Task: estimate the r²SCAN result for RbIrS2 (rubidium iridium sulfide) in R3m, no. 160.
Answer: average volume per atom 21.2 Å^3/atom

Task: estimate the r²SCAN result for Yb3Ni intermetallic in Pnma, no. 62.
Answer: D(EF) 0.89 per eV per atom

Task: estimate the r²SCAN+rVV10 result for K3Tl2AgCl6 in C2/m.
Answer: calculated E_gap 3.90 eV

Q: What does r²SCAN+rVV10 with HSE06 band edges give for substitutional Br on the S site (BrS) in barium hexathiohypodiphosphate in P21/c, no. 14 (site 4e at 0.31 0.53 0.25)?
A: The transition level ε(+1/0) measured from the VBM is 2.13 eV, the transition level ε(+1/0) measured down from the CBM is 2.17 eV, the transition level ε(0/-1) measured from the VBM is 2.22 eV and the transition level ε(0/-1) measured down from the CBM is 2.08 eV.